DFT results

crystal, space group, system, theory, remark, result
Pd5ZnSe, P4/mmm, "neutral Zn vacancy, Zn-rich", r2SCAN meta-GGA, -, unrelaxed formation energy E_f 2.78 eV
BiSnTi, Fddd, -, r2SCAN meta-GGA, -, n(Bi 6s) per atom summed over filled states 1.8; centroid of the occupied Bi 6s PDOS (E_F = 0) -11.03 eV; n(Bi 6p) per atom summed over filled states 3.3; centroid of the occupied Bi 6p PDOS (E_F = 0) -2.92 eV
AgAsMoO6, P2_12_12_1, -, r2SCAN meta-GGA, -, As–O nearest-neighbor distance 1.67 Å; Mo–O nearest-neighbor distance 1.71 Å; Ag–O nearest-neighbor distance 2.29 Å
O4SSr, Pbcn, -, r2SCAN meta-GGA, -, calculated electronic band gap 6.63 eV
BaCaZn, -, "film with its surfaces parallel to the (100) planes, approximately 14 Å thick, indexed in the ordered unit cell, with Sr on the outermost Ca sites", HISS+SOC, -, D(E) averaged from about 0.2 eV below to about 0.2 eV above E_F 0.814 states/eV per atom
Co6DyGe6, P6/mmm, -, r2SCAN meta-GGA, 4f levels left out, calculated electronic band gap 0.00 eV
CaN4O8Ta4Zn3, P-42m, -, r2SCAN50, -, calculated electronic band gap 4.26 eV
Al3Si2Y3, Cmcm, -, r2SCAN meta-GGA, -, real permittivity ε′ at 633 nm 4.8; Im(ε) at 633 nm 23
NaNpO6Ta, P-31c, -, r2SCAN meta-GGA, -, E(VB) − E(VB−1) in the spin channel of the valence-band maximum 0.00 eV; separation of the valence-band edges of the two spin channels 0.73 eV
Ba4O10Zr3, I4/mmm, "neutral barium vacancy (V_Ba), 4e site (0, 0, 0.3), under Ba-rich conditions", r2SCAN meta-GGA, -, defect formation energy 8.61 eV
O2Si, P6_322, free holes, r2SCAN + SOC, -, (S²σ/τ)_max at T = 300 K 20 ×10¹⁰ W/(m K² s)
KLiSnCl6, P-31c, -, HSE06 hybrid DFT, -, calculated direct gap E_g^dir 4.54 eV; calculated band-gap energy (incl. SOC) 4.50 eV; calculated min. direct gap (incl. SOC) 4.50 eV
Cu2Pt5Rh, Pbam, -, r2SCAN meta-GGA, -, electronic density of states at the Fermi level N(E_F) 0.69 per eV per atom
CoFe2Si, Immm, -, r2SCAN meta-GGA, -, ΔE_f -0.25 eV per atom
"tetragonal GeO2(110)/tetragonal ZrO2(100) interface, coincidence cell 2", -, -, r2SCAN+rVV10 with HSE06 band edges, -, valence-band edge of GeO2 above that of ZrO2 0.379 eV; conduction-band edge of GeO2 above that of ZrO2 -1.56 eV
Pd3Sn contact on Ge(110), -, -, r2SCAN meta-GGA, -, interface energy per unit area 0.23 J m-2
CuNb2S6, C2/m, -, r2SCAN+rVV10, -, bare Drude plasma energy 1.86 eV; smallest principal Drude plasma energy ħω_p 0.91 eV; lowest plasmon energy 9.47 eV; α_s (opaque sample) 65 %; T_vis of a 10 nm film 38 %; width of the hyperbolic region 0.06 eV
BaF2O7Si2Y2, P-1, "hydrogen in an interstitial position (H_i), growth conditions giving the lowest defect formation energy", r2SCAN with HSE06 band edges, -, midgap formation energy 1.51 eV
Hf2Sb, I4/mmm, "(001) surface, 18.9 Å film", r2SCAN meta-GGA, -, calculated electronic band gap 0.00 eV
Cl6Cu2Ti, R3, -, rVV10, -, ΔE_f -1.24 eV per atom
Zr6Ti12O, R-3m, -, r2SCAN meta-GGA, -, rigidity modulus 43.7 GPa; Young's modulus of elasticity 116 GPa; Poisson ratio (ν) 0.33; mass density 5.37 g/cm³; bulk modulus of elasticity 111 GPa; universal anisotropy factor A_U 0.05
InPd4Sc5, P4/mmm, -, r2SCAN meta-GGA, -, L* 72; a* value 2; CIELAB b* 19; chroma C* 20
GaPW2, P4mm, keeping the W2SiP lattice, DFT (PBEsol), -, lowest q = 0 optical phonon frequency ν_opt (minus sign if imaginary) 145.4 cm-1
As4Ba2CaGa2, C2/m, 300 K, r2SCAN+rVV10, -, phonon thermal conductivity in the a direction inside one 100 nm grain 1.1 W/mK; lattice thermal conductivity along the b axis within a single 100 nm grain 2.3 W/mK; lattice contribution to the thermal conductivity along c within one grain of size 100 nm 0.99 W/mK